DFT results

formula & space group & theory & result \\
\hline
zinc hafnium nitride ZnHfN2 & No. 166 & SevenNet-l3i5 (machine-learned potential) & unit-cell volume (hexagonal axes, 12 atoms) 135.4 Å³ \\
CdGe2O5 & No. 2 & r²SCAN & cell volume (Z = 2) 180.6 Å³; volume per atom 11.29 Å³ \\
strontium gallium germanide Sr4Ga3Ge & No. 25 & r²SCAN & unit cell volume 244.6 Å³; number of formula units Z 1; volume per atom 30.57 Å³ \\
copper zinc tin sulfide Cu2ZnSnS4 & No. 82 & PBE & volume of the conventional unit cell (16 atoms) 327.6 Å³ \\
intermetallic NbW3 & No. 221 & r²SCAN & cell volume (4 atoms) 67.15 Å³ \\
cadmium zinc telluride Cd4ZnTe5 & No. 82 & Stillinger-Weber (force field) & volume of the unit cell 655.9 Å³; number of formula units Z 2 \\
lithium calcium antimonide LiCaSb & No. 62 & r²SCAN & conventional cell volume 294.7 Å³; number of formula units Z 4 \\
cadmium oxide CdO & No. 225 & PET-OMat-S (machine-learned potential) & cell volume 109.5 Å³; number of formula units Z 4 \\
Cd6SSe5 & No. 156 & PET-MAD-S 1.6 (machine-learned potential) & unit cell volume (12 atoms) 338.6 Å³ \\
iridium platinum phosphide Ir3Pt2P2 & No. 12 & r²SCAN+rVV10 & unit-cell volume 410.8 Å³; number of formula units Z 4 \\
lead copper hydride Pb2CuH6 & No. 139 & LDA & unit-cell volume 184.4 Å³; number of formula units Z 2 \\
Fr4TlBr5 & R-3m & r²SCAN+rVV10 & unit cell volume (hexagonal axes) 1402 Å³; number of formula units Z 3; volume per atom 46.72 Å³ \\